Computed values

| Compound | Symmetry | System | Method | Remark | Result |
|---|---|---|---|---|---|
| Ba3SiS5 | Pnma | at 300 K | r²SCAN+rVV10 | - | lattice thermal conductivity κL 1.2 W/m·K; κL (isotopically pure) 1.2 W/m·K; lattice thermal conductivity at a crystallite size of 100 nm 0.86 W/m·K; lattice thermal diffusivity (D_lat) 0.82 mm²/s; volumetric heat capacity at constant volume 1.40 MJ/(m³ K); heat-capacity-weighted anharmonic phonon linewidth as a percentage of frequency 3.0 |
| NbS8P2 | Cmce | at 300 K | r²SCAN+rVV10 | - | phonon thermal conductivity along the a axis 3.6 W/m·K; lattice thermal conductivity κl in the b direction 1.9 W/m·K; c-axis lattice thermal conductivity 0.55 W/m·K |
| Cu2Si2As3P | C2 | at 600 K | r²SCAN | metallic, and in good metals electrons carry most of the heat; the lattice part leaves out scattering by electrons, so may be too high | lattice thermal conductivity κL 4.5 W/m·K; κL (isotopically pure) 4.5 W/m·K; lattice thermal conductivity at a crystallite size of 100 nm 2.9 W/m·K; lattice thermal diffusivity (D_lat) 2.2 mm²/s; volumetric heat capacity at constant volume 2.05 MJ/(m³ K); heat-capacity-weighted anharmonic phonon linewidth as a percentage of frequency 2.6 |